{"formula": "ordered ZnS0.5Se0.5", "sg": "P63mc", "xc": "Stillinger-Weber (force field)", "volume of the conventional unit cell (8 atoms) [Å³]": 171.4}
{"formula": "Pb4ZnS4Se", "sg": "R3m", "xc": "MACE-MPA-0 (machine-learned potential)", "unit-cell volume (hexagonal axes) [Å³]": 785.5, "number of atoms in the cell": 30, "volume per atom [Å³]": 26.18}
{"formula": "NbHf2Te3SSe2", "sg": "Cm", "xc": "rVV10", "unit-cell volume [Å³]": 487.9, "number of atoms in the cell": 18}
{"formula": "Ba2ZrNbO6", "sg": "P4/mmm", "xc": "GGA-PBE", "conventional cell volume [Å³]": 146.4, "number of atoms in the cell": 10, "volume per atom [Å³]": 14.64}
{"formula": "Ho3CuGeS7", "sg": "P63", "xc": "r2SCAN meta-GGA", "cell volume V [Å³]": 485.0, "number of formula units Z": 2}
{"formula": "TaPd2In", "sg": "P4/mmm", "xc": "HSE12s", "unit cell volume (4 atoms) [Å³]": 68.97}
{"formula": "Ag3BiSe4", "sg": "C2/m", "xc": "r2SCAN+rVV10", "unit cell volume [Å³]": 363.4, "number of formula units Z": 2, "volume per atom [Å³]": 22.71}
{"formula": "K2ThI2Br4", "sg": "I4/mmm", "xc": "r2SCAN+rVV10", "conventional cell volume [Å³]": 707.0, "number of formula units Z": 2}